DFT results

We ran r2SCAN + spin-orbit coupling on Nb3Fe8Zn in R3m and found that its upper bound on (BH)_max is 258 kJ/m³ and its μ₀M_spin is 1.14 T.